Computed values

formula & space group & theory & result \\
\hline
PbCaTi₂O₆ & I4̄2m, tetragonal & PBE & conventional cell volume (Z = 2) 240.3 Å³ \\
RhAl₃ & Pmmn, orthorhombic & TPSS & conventional cell volume (8 atoms) 115.3 Å³; volume per atom 14.41 Å³ \\
Ru6PdNiSi4 & Pm & PET-OMat-S (machine-learned potential) & conventional cell volume (12 atoms) 157.6 Å³ \\
Mo₄AlB₃ & I4/mcm, tetragonal & PBE & conventional cell volume 367.0 Å³; number of formula units Z 4 \\
Ga₂AlPTe₃ & Cm, monoclinic & r2SCAN & conventional cell volume (14 atoms) 391.2 Å³ \\
In₂AlP₂N & Cm, monoclinic & PBEsol & conventional cell volume 237.7 Å³; number of atoms in the cell 12 \\
SiGe & Iba2, orthorhombic & SevenNet-l3i5 (machine-learned potential) & conventional cell volume 320.8 Å³; number of formula units Z 8 \\
Mg₂YLu₃ & C2, monoclinic & PBEsol & conventional cell volume (Z = 2) 320.8 Å³ \\
AgBiOS & P4/nmm, tetragonal & r2SCAN+rVV10 & conventional cell volume (Z = 2) 140.5 Å³; volume per atom 17.56 Å³ \\
NiZn₂Ga₂ & Fmmm, orthorhombic & r2SCAN & conventional cell volume 329.8 Å³; number of formula units Z 4; volume per atom 16.49 Å³ \\
AuCd16Ge8Si8P31 & P1 & r2SCANh & conventional cell volume (64 atoms) 1398 Å³ \\
H₄PbNCl₃ & R3, rhombohedral & r2SCAN+rVV10 & conventional cell volume (hexagonal axes) 516.7 Å³; number of formula units Z 3 \\